DFT results

| Crystal | Symmetry | System | Theory | Remark | Formation energy per atom [eV/atom] | measured |
|---|---|---|---|---|---|---|
| MoSnTe₄ | No. 59 | - | r2SCAN+rVV10 | - | -0.04 | - |
| KCuO | I4/mmm | - | r²SCAN | - | -1.09 | - |
| Pb₃Au₂Ca₃ | No. 189 | - | r²SCAN | - | -0.66 | - |
| pyrophanite (MnTiO3) | R-3 | - | SCAN | - | -2.83 | formation enthalpy -1355.6 kJ/mol (298 K) |
| Pd₂Zr₂Hf₂AgMg | No. 99 | 1 + 1 superlattice | MS-PBEl | doubtful: it includes the strain energy of another functional's geometry | -0.44 | - |
| SnPtGe | No. 216 | - | r²SCAN | - | -0.32 | - |
| Zn₂Rh₂Ge | No. 127 | - | r²SCAN | - | -0.39 | - |
| NiPtCo₃Cu₅ | No. 99 | - | LDA | doubtful: it includes the strain energy of another functional's geometry | 0.17 | - |
| Sn₂Ni₃Pd₄ | No. 12 | - | PET-OMat-S (machine-learned potential) | - | -0.29 | - |
| Ag2LiSbTe4 | I-42m | - | HSE06 | - | -0.29 | - |
| ZrSrSeO₆ | No. 149 | - | OFR2 | - | -2.15 | - |
| MoSc₂O₆ | No. 136 | - | r²SCAN | - | -3.06 | - |
| SrCO₃ | No. 160 | - | HSE06 | - | -2.36 | SrCO3 (strontianite, Pnma): formation enthalpy -291.9 kcal/mol (298 K) |
| PuAgSr₂O₆ | No. 12 | - | r2SCAN+U | - | -2.46 | - |
| CuAuBa₂ | No. 123 | - | MS1 | - | -0.29 | - |
| Bi₄Ga₂MgSrBa | No. 8 | - | r²SCAN | - | -0.56 | - |
| CuZnGaSi3S3 | C2/m | - | r2SCAN+rVV10 | - | -0.49 | - |
| ordered Mg₀.₈Hg₀.₂S | No. 160 | - | r²SCAN | - | -1.35 | - |
| Cs4TlBr5 | I4 | - | PBEsol | - | -1.70 | - |
| Nb₂SO₃ | No. 6 | - | HSE06+D3(BJ) | - | -1.95 | - |
| ThBa₃Se₇ | No. 44 | - | optB86b-vdW | - | -1.71 | - |
| Zn₂BeSeTe₂ | No. 156 | - | TM | - | -0.42 | - |
| W₃Gd₂Ba₆O₁₈ | No. 166 | - | r²SCAN | - | -3.10 | - |
| HoPt2 | Fd-3m | - | r2SCAN+D3 | - | -1.20 | - |
| BeTe | No. 216 | - | r2SCAN+rVV10 | - | -0.46 | - |
| HfSeH2 | R3m | - | HSE06 | - | -0.88 | - |
| MgMnAu6 | C2/m | - | r²SCAN | - | -0.31 | - |
| AlTa₄C₂P | No. 187 | - | r²SCAN | - | -0.69 | - |
| In₄Ag₂PdLa | No. 166 | - | r2SCAN+SOC | doubtful: it includes the strain energy of another functional's geometry | -0.38 | - |
| Pb₂HgSr₄ | No. 166 | - | MS2 | doubtful: it includes the strain energy of another functional's geometry | -0.57 | - |
| AuPd₂Sc₃Mg₃ | No. 189 | - | PET-OMat-S (machine-learned potential) | - | -0.61 | - |
| dimorphite (As₄S₃) | No. 62 | - | r2SCAN+rVV10 | - | -0.12 | - |